LAK run on KMgAlP2 (potassium magnesium aluminum phosphide) (I-4m2) finished: unit cell volume = 235.3 Å³, number of formula units Z = 2
PBEsol run on KEuGeS4 (P21) finished: volume of the conventional unit cell = 354.1 Å³, number of atoms in the cell = 14
HSE06 run on Fe2CoNi intermetallic (F222) finished: unit-cell volume = 189.9 Å³, number of atoms in the cell = 16
vdW-DF2 run on BaSr3Au4Sn4 intermetallic (C2/m) finished: volume of the unit cell = 771.8 Å³, number of atoms in the cell = 24, volume per atom = 32.16 Å³
r²SCAN run on Zn3CoO4 (zinc cobalt oxide) (P3m1) finished: cell volume (8 atoms) = 94.16 Å³
HSE06 run on Hg2Mg2SSe3 (Cm) finished: cell volume = 432.2 Å³, number of formula units Z = 2
PBEsol run on Mn6RuPd intermetallic (Pm-3) (remark: not the ground state) finished: volume of the conventional unit cell = 92.85 Å³, number of atoms in the cell = 8
BEEF-vdW run on A15 GeNb3 finished: conventional cell volume (Z = 2) = 137.9 Å³
MS1 run on BGaIn2P4 (I-42m) finished: unit-cell volume = 325.8 Å³, number of atoms in the cell = 16
r2SCAN+rVV10 run on CsCoMnS3 (cesium cobalt manganese sulfide) (C2221) finished: volume of the unit cell = 594.5 Å³, number of formula units Z = 4, volume per atom = 24.77 Å³
r2SCAN+rVV10 run on AlO(OH) (R3m) finished: unit-cell volume (hexagonal axes, Z = 3) = 93.60 Å³, volume per atom = 7.800 Å³
PBEsol run on GeSi2Sn (P-4m2) finished: unit-cell volume = 96.03 Å³, number of formula units Z = 1